{"formula": "spinel CdFe2O4", "sg": "Fd-3m", "xc": "DFT-PBE", "cell volume V [Å³]": 676.5, "number of atoms in the cell": 56}
{"formula": "ScTaO4", "sg": "P2_1", "xc": "MACE-MPA-0 (machine-learned potential)", "unit cell volume (12 atoms) [Å³]": 134.3, "volume per atom [Å³]": 11.20}
{"formula": "Zr2RuFeSe2", "sg": "R3m", "xc": "PET-OMat-S (machine-learned potential)", "volume of the unit cell (hexagonal axes, Z = 3) [Å³]": 320.8}
{"formula": "FeSiAsP", "sg": "Pnma", "xc": "DFT-r2SCAN", "unit cell volume [Å³]": 237.0, "number of atoms in the cell": 16, "volume per atom [Å³]": 14.81}
{"formula": "GaInBP3", "sg": "P3m1", "xc": "PET-OMAD-S (machine-learned potential)", "volume of the conventional unit cell [Å³]": 112.1, "number of atoms in the cell": 6}
{"formula": "Pb3CdF8", "sg": "Pm-3m", "xc": "DFT-r2SCAN", "conventional cell volume [Å³]": 193.2, "number of formula units Z": 1, "volume per atom [Å³]": 16.10}
{"formula": "RbYO2", "sg": "R-3m", "xc": "SevenNet-l3i5+D3(BJ) (machine-learned potential)", "unit cell volume (hexagonal axes) [Å³]": 205.9, "number of atoms in the cell": 12}
{"formula": "NbAlMo", "sg": "P3m1", "xc": "DFT-r2SCAN", "unit-cell volume [Å³]": 49.14, "number of formula units Z": 1}
{"formula": "FeB-type ZrSi", "xc": "DFT-r2SCAN", "unit cell volume (8 atoms) [Å³]": 141.3}
{"formula": "EuRh2Ga", "sg": "P6_3/mmc", "xc": "PBE+U", "volume of the conventional unit cell [Å³]": 444.7, "number of atoms in the cell": 24}
{"formula": "Cs2PdI4Cl2", "sg": "I4/mmm", "xc": "DFT-r2SCAN", "conventional cell volume (18 atoms) [Å³]": 706.9}
{"formula": "AgTa3O8", "sg": "Ibam", "xc": "DFT-HSE06", "volume of the conventional unit cell (Z = 4) [Å³]": 531.4}
{"formula": "Pb4HfZrSn2O12", "sg": "Amm2", "xc": "MACE-MPA-0 (machine-learned potential)", "unit cell volume [Å³]": 582.4, "number of formula units Z": 2, "volume per atom [Å³]": 14.56}
{"formula": "Ca2Ni2Zn", "sg": "Immm", "xc": "DFT-r2SCAN", "cell volume V [Å³]": 189.1, "number of formula units Z": 2}
{"formula": "RuSi2", "sg": "Fm-3m", "xc": "PW91", "unit cell volume (Z = 4) [Å³]": 183.6, "volume per atom [Å³]": 15.30}
{"formula": "TiSnSi2Se6", "sg": "P-31c", "xc": "r2SCAN+rVV10", "cell volume V [Å³]": 495.4, "number of formula units Z": 2}
{"formula": "Fe2Co5Ni3", "sg": "C2/m", "xc": "MACE-MPA-0 (machine-learned potential)", "unit cell volume (Z = 2) [Å³]": 223.4}
{"formula": "Ti2CrCo", "sg": "P4/mmm", "xc": "DFT-r2SCAN", "conventional cell volume [Å³]": 54.60, "number of atoms in the cell": 4}
{"formula": "Heusler Ni2MnIn", "xc": "DFT-PBE", "unit cell volume [Å³]": 222.7, "number of atoms in the cell": 16, "volume per atom [Å³]": 13.92}
{"formula": "Ga2Al3PSb2As2", "sg": "C2", "xc": "MACE-MPA-0 (machine-learned potential)", "unit-cell volume (40 atoms) [Å³]": 1006}
{"formula": "Zr4N3", "sg": "Cmmm", "xc": "DFT-PBEsol", "unit-cell volume (14 atoms) [Å³]": 189.2}
{"formula": "Gd2Cu3Sn6", "sg": "I4mm", "xc": "DFT-r2SCAN", "cell volume V (Z = 2) [Å³]": 497.6}
{"formula": "Y4MnN5", "sg": "C2/m", "xc": "DFT-r2SCAN", "conventional cell volume [Å³]": 1079, "number of atoms in the cell": 80}
{"formula": "BaRhCoP2", "sg": "I-4m2", "xc": "DFT-HSE06", "volume of the conventional unit cell (10 atoms) [Å³]": 183.4, "volume per atom [Å³]": 18.34}